Q: What does r²SCAN give for Cu2AcBaO5 (space group P4/mmm, no. 123)?
A: The unit-cell volume is 251.1 Å³ and the number of atoms in the cell is 18.

Q: What does vdW-DF3-opt2 give for pyrochlore Hf2La2O7?
A: The unit-cell volume is 1245 Å³ and the number of atoms in the cell is 88.

Task: estimate the GGA-PBEsol result for CsSbN (space group C2/m, no. 12).
Answer: unit-cell volume 423.8 Å³, number of formula units Z 4 and volume per atom 35.31 Å³

Task: estimate the r2SCAN+D3(BJ) result for Mo3WS4Se4 (space group P1).
Answer: unit-cell volume 230.5 Å³ and number of atoms in the cell 12

Task: estimate the LDA+U result for TaVO5 (space group I4mm).
Answer: unit-cell volume (14 atoms) 231.7 Å³

Q: What does GFN1-xTB (tight binding) give for PbSi3CGe3 (space group R3m, no. 160)?
A: The unit-cell volume (hexagonal axes, 24 atoms) is 518.9 Å³.

Task: estimate the r²SCAN result for HfZr3S8 (space group I-42m).
Answer: unit-cell volume 501.7 Å³, number of formula units Z 2 and volume per atom 20.90 Å³

Task: estimate the HSE result for Zr2N2Se (space group P6_3/mmc, no. 194).
Answer: unit-cell volume (Z = 2) 151.3 Å³ and volume per atom 15.13 Å³

Q: What does r²SCAN give for AlB2P2Sb (space group P3m1, no. 156)?
A: The unit-cell volume is 100.9 Å³ and the number of atoms in the cell is 6.

Task: estimate the HSE result for SnCu2Se2S (space group Cc, no. 9).
Answer: unit-cell volume (24 atoms) 539.0 Å³

Q: What does r²SCAN give for ZnSiN2 (space group R3m)?
A: The unit-cell volume (hexagonal axes, Z = 3) is 125.8 Å³.

Task: estimate the rSCAN result for Ga3CuSr (space group I4mm, no. 107) (remark: doubtful: the cell isn't fully relaxed).
Answer: unit-cell volume (Z = 2) 196.5 Å³

Q: What does LDA give for cubic CdSe (space group F-43m, no. 216)?
A: The unit-cell volume (8 atoms) is 220.3 Å³.

Task: estimate the r²SCAN result for InZn2Ir (space group Cmcm, no. 63).
Answer: unit-cell volume 281.8 Å³, number of formula units Z 4 and volume per atom 17.61 Å³

Task: estimate the optB86b-vdW result for TiMoSi2 (space group C2/m).
Answer: unit-cell volume 115.6 Å³ and number of atoms in the cell 8

Q: What does GGA-PBE give for AlGaPSb (space group Pmm2, no. 25)?
A: The unit-cell volume is 100.8 Å³ and the number of formula units Z is 1.

Task: estimate the GGA-PBEsol result for InAlPAs (space group Cm).
Answer: unit-cell volume 383.6 Å³, number of formula units Z 4 and volume per atom 23.98 Å³

Q: What does rev-vdW-DF2 give for γ-CuBr (space group F-43m, no. 216)?
A: The unit-cell volume is 182.9 Å³ and the number of atoms in the cell is 8.

Q: What does SevenNet-0 (machine-learned potential) give for AgGaAsBr (space group Cc)?
A: The unit-cell volume is 444.5 Å³ and the number of formula units Z is 4.

Q: What does r2SCAN+U give for tetragonal Cu3YBa2O6 (space group P4/mmm, no. 123)?
A: The unit-cell volume is 176.3 Å³ and the number of atoms in the cell is 12.

Task: estimate the LDA result for CuZr2Hf (space group P4/mmm, no. 123).
Answer: unit-cell volume 74.27 Å³ and number of atoms in the cell 4

Q: What does r2SCAN+rVV10 give for rocksalt PbTe?
A: The unit-cell volume (Z = 4) is 273.3 Å³.

Q: What does TPSS give for cubic perovskite ZrSrO3?
A: The unit-cell volume (5 atoms) is 72.21 Å³.

Task: estimate the GGA-PBEsol result for CuTa2Zr2 (space group I4/mmm, no. 139).
Answer: unit-cell volume 182.3 Å³ and number of atoms in the cell 10

Q: What does rSCAN give for GaAlIr2 (space group Fm-3m, no. 225)?
A: The unit-cell volume (16 atoms) is 218.5 Å³.

Q: What does vdW-DF3-opt2 give for SnV (space group I4/mmm, no. 139)?
A: The unit-cell volume (Z = 4) is 151.6 Å³.

Task: estimate the r2SCAN+rVV10 result for CrPSe3S (space group C2/m, no. 12).
Answer: unit-cell volume 538.8 Å³, number of atoms in the cell 24 and volume per atom 22.45 Å³

Task: estimate the GGA-PBEsol result for Ti4Si3Ge (space group P2/m, no. 10).
Answer: unit-cell volume 117.5 Å³ and number of formula units Z 1

Task: estimate the SevenNet-0 (machine-learned potential) result for Sr2Cs2BrCl5 (space group I4/mmm, no. 139).
Answer: unit-cell volume (20 atoms) 770.1 Å³ and volume per atom 38.51 Å³

Task: estimate the r2SCANh result for NbTa12Y3O36 (space group P1, no. 1).
Answer: unit-cell volume 638.6 Å³, number of atoms in the cell 52 and volume per atom 12.28 Å³

Task: estimate the HISS result for AlZrAu2 (space group P4/mmm, no. 123).
Answer: unit-cell volume 70.59 Å³ and number of formula units Z 1

Q: What does r2SCAN+rVV10 give for ScLiNaCl5 (space group C2/c, no. 15)?
A: The unit-cell volume (32 atoms) is 762.9 Å³ and the volume per atom is 23.84 Å³.